Calculated properties

At the r2SCAN+rVV10 level, LaTlSe2(2 1 0) (space group No. 227) shows a surface energy γ of 0.63 J m-2. According to r2SCAN+rVV10, InAu2Ca(2 1 1) (space group No. 225) has a surface energy γ of 0.99 J m-2.